Q: What does PET-OMat-S (machine-learned potential) give for orthorhombic Ga5PAs4 (Imm2) ((001) plane strained biaxially by -1.5%)?
A: The E_strained − E_unstrained is 3.568 meV/atom and the average in-plane stress (tensile positive) is -1.672 GPa.

Task: estimate the PET-OMAD-S (machine-learned potential) result for cubic HfTa (Pm-3m) ((001) plane strained biaxially by -2.25%).
Answer: E_strained − E_unstrained -0.879 meV/atom and average in-plane stress (tensile positive) 0.020 GPa